Computed values

Crystal  Symmetry  Functional  Result
VNb2TiN4  P3m1  PBEsol+DMFT  electronic specific heat coefficient 12.328 mJ/(mol K²)
wurtzite-stannite Cu2CdGeS4  -  r2SCAN meta-GGA  entropy of lattice vibrations at 50 K 33.6 J/(mol K); entropy of lattice vibrations at 100 K 90.4 J/(mol K); entropy of lattice vibrations at 200 K 186.4 J/(mol K); entropy of lattice vibrations at 298 K 255.2 J/(mol K); entropy of lattice vibrations at 600 K 388.0 J/(mol K); entropy of lattice vibrations at 1000 K 488.0 J/(mol K)